Simulation summary

Cd3In2Te6 [R3] was studied in r²SCAN, where its magnetic moment per formula unit equals 0.00 μB. Within r2SCAN+rVV10, LiBa2CuAs2 [P-6m2] is found to have a magnetic moment per formula unit of 0.00 μB. AgCoF4 [Cmmm] was studied in r²SCAN (remark: not the ground state), where its magnetic moment per formula unit equals 4.00 μB. trigonal BaLaCd2Ge2 [P-3m1] was studied in r²SCAN, where its magnetic moment per formula unit equals 0.33 μB. Within r2SCAN+U, orthorhombic CoMnTiO4 [Imma] is found to have a magnetic moment per formula unit of 2.00 μB. cubic CrBe31C16 [I-43m] was studied in r²SCAN (remark: the magnetic order is undecided), where its magnetic moment per formula unit equals 4.00 μB. hexagonal SrVO3F [P-62c] was studied in r2SCAN+rVV10, where its magnetic moment per formula unit equals 0.00 μB. orthorhombic AgTlMnTe2 [F222] was studied in TASK, where its magnetic moment per formula unit equals 0.00 μB. monoclinic GdNbO4 [P2/c] was studied in r²SCAN (remark: other calculations of this phase find no net moment), where its magnetic moment per formula unit equals 7.00 μB. rhombohedral IrCo2Pt [R-3m] was studied in HSE06, where its magnetic moment per formula unit equals 4.02 μB. LiSnP [P63mc] was studied in r2SCAN+rVV10, where its magnetic moment per formula unit equals 0.00 μB. orthorhombic CaTiN2 [Pmmn] was studied in GGA-PBE, where its magnetic moment per formula unit equals 0.00 μB. Within r²SCAN, triclinic K2Cr2B2O7 [P1] (remark: another spin order may be lower) is found to have a magnetic moment per formula unit of 6.01 μB. triclinic AlTiO3 [P1] was studied in r2SCAN+U, where its magnetic moment per formula unit equals 0.00 μB. Within r²SCAN, L21 PrAu2In (remark: 4f moments left out) is found to have a magnetic moment per formula unit of 0.00 μB. Within GGA-PBEsol, B82-Zr2Al [P63/mmc] is found to have a magnetic moment per formula unit of 0.00 μB. tetragonal KPt2B2 [I4/mmm] was studied in r²SCAN, where its magnetic moment per formula unit equals 0.00 μB. Within HSE06, monoclinic ThB2O5 [P21/c] is found to have a magnetic moment per formula unit of 0.00 μB. Within r²SCAN, tetragonal La2AlO4 [I4/mmm] (remark: the magnetic order is undecided) is found to have a magnetic moment per formula unit of 0.23 μB. monoclinic Na3Mg4CdOF11 [Pm] was studied in r2SCAN+rVV10, where its magnetic moment per formula unit equals 0.00 μB. monoclinic Lu6(BO3)4(CO3)2(C2O4) [C2/c] was studied in r²SCAN, where its magnetic moment per formula unit equals 0.00 μB. orthorhombic Mn2IrCo2AuAl2 [Imma] was studied in GGA-PBEsol (remark: another spin order may be lower), where its magnetic moment per formula unit equals 9.26 μB. Within HSE06, orthorhombic Eu4MgZn3Ge4 [Imm2] (remark: another spin order may be lower) is found to have a magnetic moment per formula unit of 28.09 μB. Within GGA-PBE, rhombohedral KDyS2 [R-3m] (remark: other calculations of this phase find no net moment) is found to have a magnetic moment per formula unit of 5.0 μB. Within r2SCAN+rVV10, tetragonal Tl2MnSnSe4 [I-42m] is found to have a magnetic moment per formula unit of 0.00 μB. tetragonal Zn2PI [I-42d] was studied in r²SCAN, where its magnetic moment per formula unit equals 0.00 μB. CsHSO4 [P21] was studied in r²SCAN, where its magnetic moment per formula unit equals 0.00 μB. MoMnCu6 [P-6m2] was studied in N12 (remark: not the ground state), where its magnetic moment per formula unit equals 3.79 μB. α-Fe2O3 [R-3c] was studied in PBE+D3 (remark: in its own antiferromagnetic order), where its magnetic moment per formula unit equals 0.00 μB. Within GGA-PBEsol, monoclinic MnFe3PtNi [Pm] (remark: another spin order may be lower) is found to have a magnetic moment per formula unit of 8.98 μB. tetragonal Fe6SnGe [P4/mmm] was studied in LDA (VWN), where its magnetic moment per formula unit equals 12.90 μB. Within BEEF-vdW, rhombohedral FeCu3Ni3 [R3m] (remark: another spin order may be lower) is found to have a magnetic moment per formula unit of 4.02 μB.